Computed values

tetragonal La2Ir3RhSi4 (P-4m2), neutral Ir_Rh defect, calculated in a cell of 40 atoms; LAK; density of states within about 0.4 eV of the Fermi energy 0.348 states/eV per atom
sulvanite-type Cu3TaTe4; GW (G0W0 from r²SCAN); calculated lowest direct bandgap 2.18 eV; QP weight at the VBM 0.74; renormalisation factor Z at the conduction-band minimum 0.75; calculated energy gap including spin-orbit interaction 1.64 eV; calculated direct gap Eg,dir with spin-orbit coupling included 2.17 eV
Zn0.1875Cd0.8125Se/Cd0.6875Mg0.3125S0.75Te0.25 on InP(001); HSE06+SOC; conduction-band edge of Cd0.6875Mg0.3125S0.75Te0.25 above that of Zn0.1875Cd0.8125Se 0.385 eV; valence-band edge of Zn0.1875Cd0.8125Se above that of Cd0.6875Mg0.3125S0.75Te0.25 -0.00804 eV; calculated band gap of Zn0.1875Cd0.8125Se 1.46 eV; calculated band gap of Cd0.6875Mg0.3125S0.75Te0.25 1.83 eV
trigonal ZnBe3Te4 (P3m1), H_i defect; the study of a defect (r²SCAN+rVV10, against HSE06's band edges); defect formation energy (DFE) with EF at the center of the band gap, under defect-favoring growth conditions 1.32 eV